## hexagonal Tl2TiSi3O9 (space group P63/m, hexagonal)
r²SCAN results
energy of formation: -2.7 eV/atom

## monoclinic Rb2CaThO4 (space group P2/m, monoclinic), +2.4% biaxial strain in the (010) plane
r2SCAN+D4+SOC results
volume: 19 Å³/atom

## tetragonal MgBe3Po2Te2 (space group P-4m2, tetragonal)
r2SCAN+rVV10 results
volume: 26 Å³/atom

## rhombohedral InCrTe2 (space group R-3m, rhombohedral)
r2SCAN+rVV10 results
resistivity times mean free path along worst axis: 43.4 ×10⁻¹⁶ Ω m²

## rhombohedral CsYBe2F8 (space group R32, rhombohedral)
r²SCAN results
energy above hull: 55 meV/atom
cohesive energy: 5.36 eV/atom
density: 3.36 g/cm³

## Pd4AuSn (space group C2/m)
r²SCAN results
unscreened plasma energy of free electrons: 5.83 eV
least unscreened plasma energy over polarisations: 5.05 eV
plasmonic quality −ε1/ε2 at 633 nm: 0.48
sunlight absorbed by an opaque piece: 35 %
daylight through a 10 nm film: 29 %
width of hyperbolic range: 0.00 eV

## Li3CrO4 (space group Pc)
r2SCAN+U results
energy of formation: -2.2 eV/atom

## monoclinic Nb2PtTe6 (space group C2/m, monoclinic)
r2SCAN+rVV10 results
exfoliation energy: 22.9 meV/Å²
exfoliation energy: 92 meV/atom
layer states at Fermi level: 0.21 per eV per atom
layer band overlap: 0.60 eV
layer work function: 4.79 eV

## orthorhombic UPt (space group Cmcm, orthorhombic), +3.6% biaxial strain in the (001) plane
TM results
density of states within about 0.2 eV of the Fermi level: 1.829 states/eV per atom
mean Fermi velocity: 1.773 10⁵ m/s
spin polarisation near the Fermi level: 37.60 %

## CdS1−xSex (x = 0.5) (space group P63mc, hexagonal), random solid solution
r2SCAN+rVV10 results
mean nearest neighbour distances (Cd–S): 2.54 Å
mean nearest neighbour distances (Cd–Se): 2.63 Å

## MgSn3Br8 (space group R-3m)
r2SCAN+rVV10 results
energy of formation: -1.0 eV/atom

## YNi2Si2 (space group I4/mmm)
r2SCAN+rVV10 results
energy of formation: -0.9 eV/atom

## Pt2Sn3 on SiGe(110)
r²SCAN results
interface energy: 0.60 J/m²

## cubic Gd2O3 (space group Ia-3, cubic), O 1s core-level photoemission
HSE06 results
binding energy from the valence band top: 525.95 eV

## β-HgB4O7
r2SCAN shifted to the HSE06 gap results
refractive index at long wavelengths: 1.91
electronic permittivity: 3.66
refractive index at 589 nm: 1.96
birefringence at long wavelengths: 0.017
birefringence at 589 nm: 0.022
Abbe number: 26

## Ba2As (space group I4/mmm), +3% biaxial strain in the (100) plane, other dimensions held
HSE03 results
lowest optical phonon at the zone centre (negative if imaginary): -44.68 cm⁻¹

## Rb4Ag3NpBr12 (space group Im-3m)
r2SCAN+U results
nearest neighbours (Np–Br): 2.73 Å
nearest neighbours (Ag–Br): 2.77 Å
nearest neighbours (Rb–Br): 3.92 Å

## La3Cu2Ag (space group P-3m1)
r²SCAN results
wavelength (dip in reflectance): 570 nm
reflectance (dip in reflectance): 49 %

## P-4m2 InGaP2(100) [zincblende (110)] on Ima2 Ba2In2O5(100)
r2SCAN+rVV10 with HSE06 band edges results
valence offset (film less substrate): 1.18 eV
conduction offset (film less substrate): 0.78 eV

## monoclinic Nb5GaSn2 (100) surface (space group C2/c, monoclinic), 10.6 Å film
r²SCAN results
mean distance to the nearest neighbour: 2.698 Å
distance between the film's outermost nuclei: 9.162 Å
shortest distance between two atoms: 2.577 Å

## B2 NiMn
HSE06 results
remark: without LO-TO splitting
top optical phonon: 256 cm-1

## rhombohedral AuRhF6 (space group R-3, rhombohedral)
r²SCAN results
shear modulus: 20.6 GPa
Young's modulus: 53.7 GPa
Poisson ratio: 0.30
density: 6.61 g/cm³
hydrostatic bulk modulus: 44.5 GPa
universal anisotropy index: 3.2

## Sb4S3Se3, ultrathin sheet
GGA-PBEsol results
mean electron mass: 0.16 m_e

## orthorhombic CaRu2C2 (space group Fddd, orthorhombic)
r²SCAN results
volume: 13 Å³/atom

## orthorhombic YNi2Al5 (space group Immm, orthorhombic)
r²SCAN results
states at the Fermi level: 0.28 per eV per atom

## monoclinic K2NbBr2Cl4 (space group C2/m, monoclinic)
r2SCAN+rVV10 results
energy of formation: -1.8 eV/atom

## amorphous Ni54Ti27Zr19 (at.%)
r²SCAN results
remark: a learned potential made the glass
density: 7.15 g/cm³

## tetragonal NiCu4 (space group I4/m, tetragonal)
HSE06 results
volume: 12 Å³/atom

## layered perovskite Sr2VO4
r2SCAN+U results
rms displacement along one axis at 0 K (Sr): 0.039 Å
rms displacement along one axis at 0 K (V): 0.037 Å
rms displacement along one axis at 0 K (O): 0.059 Å

## TiSn7O16 (space group Immm)
HSE06 results
calculated band gap: 3.4 eV

## tetragonal Ta3S (space group P4/nmm, tetragonal)
r2SCAN+D4 results
energy of formation: -0.5 eV/atom

## triclinic C2H7N3S2 (space group P-1, triclinic)
r2SCAN+D3(BJ) results
volume: 10 Å³/atom